Simulation summary

Fe(H2PO4)2·2H2O (P21/c) was studied in r2SCAN+U+rVV10, where its hull distance equals 0.0 meV per atom and its ρ_calc equals 2.53 g/cm³.

Within r2SCAN+rVV10, Cs4ScNp3S8 (cesium scandium neptunium sulfide) (R-3m) is found to have a hull distance of 13 meV per atom, a cohesion energy of 4.85 eV atom⁻¹, a ρ_calc of 5.50 g/cm³ and a ΔE_f with SOC of -1.897 eV atom⁻¹.

CuCo4GaSe8 (F-43m) was studied in r²SCAN, where its hull distance equals 8 meV per atom, its cohesion energy equals 3.69 eV atom⁻¹ and its ρ_calc equals 6.50 g/cm³.

SrTeSe2 (Pm) was studied in r2SCAN+rVV10, where its hull distance equals 62 meV per atom, its cohesion energy equals 3.62 eV atom⁻¹, its ρ_calc equals 5.03 g/cm³ and its ΔE_f with SOC equals -1.153 eV atom⁻¹.

Within r2SCAN+rVV10, PdS2O6F2 (P-3) is found to have a hull distance of 0.0 meV per atom, a cohesion energy of 4.06 eV atom⁻¹ and a ρ_calc of 3.40 g/cm³.

Within r²SCAN, the Ba-Sr-Sn compound Ba3SrSn2 (Ibam) is found to have a hull distance of 66 meV per atom, a cohesion energy of 3.12 eV atom⁻¹, a ρ_calc of 4.59 g/cm³ and a ΔE_f with SOC of -0.716 eV atom⁻¹.

Cs2LiLaAt6 (Fm-3m) was studied in r2SCAN+rVV10, where its hull distance equals 23 meV per atom, its ρ_calc equals 5.81 g/cm³ and its ΔE_f with SOC equals -1.331 eV atom⁻¹.

Within r²SCAN, NaBaGaS3 (Pnma) is found to have a hull distance of 0.0 meV per atom, a cohesion energy of 4.07 eV atom⁻¹ and a ρ_calc of 3.58 g/cm³.

Within r²SCAN, Ra2PtThO6 (radium platinum thorium oxide) (Fm-3m) is found to have a hull distance of 0.0 meV per atom, a cohesion energy of 5.82 eV atom⁻¹, a ρ_calc of 10.13 g/cm³ and a ΔE_f with SOC of -2.674 eV atom⁻¹.

Within r²SCAN, the Lu-Ir-Zn compound LuIrZn4 (F-43m) is found to have a hull distance of 0.0 meV per atom, a cohesion energy of 3.40 eV atom⁻¹, a ρ_calc of 11.77 g/cm³ and a ΔE_f with SOC of -0.508 eV atom⁻¹.

CsNaSeF6 (P312) was studied in r²SCAN, where its hull distance equals 75 meV per atom, its cohesion energy equals 3.40 eV atom⁻¹ and its ρ_calc equals 3.18 g/cm³.

Within r2SCAN+rVV10, C2H6CdO6 (P21/c) is found to have a hull distance of 91 meV per atom, a cohesion energy of 4.26 eV atom⁻¹ and a ρ_calc of 2.57 g/cm³.

Within r2SCAN+rVV10, α-molybdenum(VI) oxide (Pnma) is found to have a hull distance of 24 meV per atom, a cohesion energy of 5.71 eV atom⁻¹ and a ρ_calc of 4.83 g/cm³. When MoO3 (Pnma) is measured, the cohesive energy is 5.5367 eV per atom (rhombic, 0 K) and the density is 4.692 g/cm³ (orthorhombic).

K2TlPu3O12 (potassium thallium plutonium oxide) (R-3m) was studied in r²SCAN, where its hull distance equals 88 meV per atom, its cohesion energy equals 4.88 eV atom⁻¹, its ρ_calc equals 6.42 g/cm³ and its ΔE_f with SOC equals -2.311 eV atom⁻¹.

NaIF6 (R-3) was studied in r²SCAN, where its hull distance equals 31 meV per atom, its cohesion energy equals 2.92 eV atom⁻¹, its ρ_calc equals 3.44 g/cm³ and its ΔE_f with SOC equals -1.958 eV atom⁻¹.

C12H16CdN2O10 (P-1) was studied in r2SCAN+rVV10, where its hull distance equals 151 meV per atom, its cohesion energy equals 4.76 eV atom⁻¹ and its ρ_calc equals 2.11 g/cm³.

Within r2SCAN+rVV10, La3AuSiSe7 (P63) is found to have a hull distance of 0.0 meV per atom, a cohesion energy of 5.03 eV atom⁻¹, a ρ_calc of 6.44 g/cm³ and a ΔE_f with SOC of -1.674 eV atom⁻¹.

potassium beryllium oxalate (Pnma) was studied in r²SCAN, where its hull distance equals 51 meV per atom, its cohesion energy equals 5.61 eV atom⁻¹ and its ρ_calc equals 2.22 g/cm³.

NaMgGa(SO4)3 (R3c) was studied in r²SCAN, where its hull distance equals 2 meV per atom, its cohesion energy equals 4.56 eV atom⁻¹ and its ρ_calc equals 2.99 g/cm³.

Within r2SCAN+rVV10, Cs4SnCl6 (cesium tin chloride) (R-3c) is found to have a hull distance of 10 meV per atom, a cohesion energy of 3.36 eV atom⁻¹, a ρ_calc of 3.56 g/cm³ and a ΔE_f with SOC of -2.047 eV atom⁻¹.

Cs3PbGe2Br9 (P-3m1) was studied in r2SCAN+rVV10, where its hull distance equals 18 meV per atom, its cohesion energy equals 3.10 eV atom⁻¹, its ρ_calc equals 4.59 g/cm³ and its ΔE_f with SOC equals -1.286 eV atom⁻¹.

Rb2AgCrCl6 (rubidium silver chromium chloride) (P-3m1) was studied in r2SCAN+U+rVV10, where its hull distance equals 16 meV per atom and its ρ_calc equals 3.39 g/cm³.

Within r2SCAN+rVV10, CaCe2I6 (calcium cerium iodide) (C2/m) is found to have a hull distance of 14 meV per atom, a cohesion energy of 3.82 eV atom⁻¹ and a ρ_calc of 4.94 g/cm³.

Within r2SCAN+rVV10, C4H12N14O2 (P21/c) is found to have a hull distance of 236 meV per atom, a cohesion energy of 4.25 eV atom⁻¹ and a ρ_calc of 1.72 g/cm³.

Within r2SCAN+rVV10, MoTe3SeBr (P-1) is found to have a hull distance of 30 meV per atom, a cohesion energy of 3.31 eV atom⁻¹, a ρ_calc of 6.02 g/cm³ and a ΔE_f with SOC of -0.351 eV atom⁻¹.

Within r2SCAN+rVV10, Rb2Sr2NpS6 (rubidium strontium neptunium sulfide) (C2/m) is found to have a hull distance of 99 meV per atom, a cohesion energy of 4.39 eV atom⁻¹, a ρ_calc of 3.74 g/cm³ and a ΔE_f with SOC of -1.779 eV atom⁻¹.

Within r2SCAN+rVV10, Sr4AsBr5 (C2/m) is found to have a hull distance of 20 meV per atom, a cohesion energy of 4.00 eV atom⁻¹ and a ρ_calc of 3.87 g/cm³.

Within r2SCAN+rVV10, AuCl (I41/amd) is found to have a hull distance of 9 meV per atom, a cohesion energy of 2.87 eV atom⁻¹, a ρ_calc of 7.95 g/cm³ and a ΔE_f with SOC of -0.280 eV atom⁻¹. Experimentally, it has a cohesive energy of 526 kJ/mol (heats of formation), a density of 7.6 g/cm³ and a formation enthalpy of -35 kJ/mol (298 K).

Ca2BiH (calcium bismuth hydride) (P4/nmm) was studied in r²SCAN, where its hull distance equals 0.0 meV per atom, its cohesion energy equals 3.14 eV atom⁻¹, its ρ_calc equals 5.07 g/cm³ and its ΔE_f with SOC equals -0.927 eV atom⁻¹.

KCuPdSe5 (potassium copper palladium selenide) (P2_1/m) was studied in r²SCAN, where its hull distance equals 0.0 meV per atom, its cohesion energy equals 3.18 eV atom⁻¹ and its ρ_calc equals 5.03 g/cm³.

Within r²SCAN, InGaHfF6 (indium gallium hafnium fluoride) (C2) is found to have a hull distance of 167 meV per atom, a cohesion energy of 4.83 eV atom⁻¹, a ρ_calc of 4.45 g/cm³ and a ΔE_f with SOC of -2.953 eV atom⁻¹.

Within r2SCAN+rVV10, Cs2AgNp3S8 (P1) is found to have a hull distance of 100 meV per atom, a cohesion energy of 4.65 eV atom⁻¹ and a ρ_calc of 4.99 g/cm³.